DFT-r2SCAN run on Na4PtO4 in No. 12 finished: energy above hull = 28 meV/atom, cohesive energy = 3.69 eV/atom, density = 4.87 g/cm³, formation energy with spin-orbit coupling = -1.326 eV/atom
r2SCAN+rVV10 run on KHfPS5 in C2/m finished: energy above hull = 0.0 meV/atom, cohesive energy = 4.50 eV/atom, density = 3.31 g/cm³, formation energy with spin-orbit coupling = -1.186 eV/atom
r2SCAN+rVV10 run on Cs5OBr2 in C2 finished: energy above hull = 94 meV/atom, cohesive energy = 2.62 eV/atom, density = 3.27 g/cm³
r2SCAN+rVV10 run on LaAgP2Se6 in No. 163 finished: energy above hull = 53 meV/atom, cohesive energy = 3.73 eV/atom, density = 4.80 g/cm³
r2SCAN+rVV10 run on Pb5H2Cl12 in P-1 finished: energy above hull = 65 meV/atom, cohesive energy = 3.11 eV/atom, density = 4.90 g/cm³, formation energy with spin-orbit coupling = -1.139 eV/atom
r2SCAN+rVV10 run on Ba8RhAs3Br4 in R-3m finished: energy above hull = 0.0 meV/atom, cohesive energy = 4.12 eV/atom, density = 4.88 g/cm³
r2SCAN+U run on Sr4Ti3VO12 in No. 139 finished: energy above hull = 5 meV/atom, density = 5.17 g/cm³
r2SCAN+U run on Na2LiMoCl6 in No. 146 finished: energy above hull = 19 meV/atom, density = 2.63 g/cm³
r2SCAN+U run on Rb4SrPu3O12 in No. 229 finished: energy above hull = 0.0 meV/atom, density = 6.80 g/cm³
r2SCAN+rVV10 run on Sr2ZnSb2 in No. 36 finished: energy above hull = 23 meV/atom, cohesive energy = 3.23 eV/atom, density = 5.06 g/cm³, formation energy with spin-orbit coupling = -0.994 eV/atom
DFT-r2SCAN run on NaLa2(CO3)3F in No. 187 finished: energy above hull = 0.0 meV/atom, cohesive energy = 6.19 eV/atom, density = 4.26 g/cm³
r2SCAN+rVV10 run on C8H5F2N3S in No. 14 finished: energy above hull = 323 meV/atom, cohesive energy = 5.05 eV/atom, density = 1.78 g/cm³